Task: estimate the DFT (r2SCAN) result for NbBO4 in I41/amd.
Answer: density 5.23 g/cm³, energy above competing phases -46 meV/atom and cohesive energy 6.76 eV/atom
Measurements on NbBO4 (I41/amd) find a density of 5.27 g/cm³ (zircon type, X-ray density).

Task: estimate the DFT (r2SCAN) result for the chromium nickel antimonide Cr$_2$NiSb$_3$ in R32, #155.
Answer: volume 19.7 Å³ per atom

Task: estimate the DFT-PBEsol result for Mn6 N1 P2 in C2/m, #12.
Answer: largest atomic moment 1.83 μB, magnetisation 0.00 T, size of the spin polarisation at Fermi level 0.0 % and lead of parallel spins over the best other order -24 meV per magnetic atom

Q: What does r2SCAN+rVV10 give for the cesium ruthenium niobium sulfide CsRuNb$_2$S$_3$ in Pm, #6?
A: The density is 5.11 g/cm³, the energy above competing phases is 139 meV/atom and the cohesive energy is 5.38 eV/atom.

Task: estimate the r2SCAN+rVV10 result for Tl3W2Br9 in Cm.
Answer: largest atomic moment 1.26 μB, magnetisation 0.00 T and lead of parallel spins over the best other order -130 meV per magnetic atom

Q: What does PET-OMAD-S (machine-learned potential) give for the hafnium tin oxide HfSn$_3$O$_8$ in Immm, #71?
A: The transverse speed of sound in a polycrystal is 3.022 km/s and the elastic Debye temperature is 438.2 K.

Task: estimate the DFT-PBEsol result for rock-salt titanium nitride in Fm-3m, #225 (+2.4% uniaxial strain along [111]).
Answer: lowest optical phonon at the zone centre (negative if imaginary) 516.2 cm⁻¹, resistivity from phonons at 300 K (in the basal plane) 14.79 μΩ cm, resistivity from phonons at 300 K (along c) 15.86 μΩ cm, electron-phonon coupling constant λ 0.691 and electrons' mean free path at 300 K 4.112 nm
Experiment gives unstrained TiN (fcc, Fm-3m) a resistivity of 21.7 μΩ cm (293 K). Experiment gives unstrained TiN (rock-salt, Fm-3m) a resistivity of 25 μΩ cm.

Q: What does DFT (r2SCAN) give for Br1 N3 Pb1 in Pnma, #62?
A: The calculated band gap is 2.99 eV.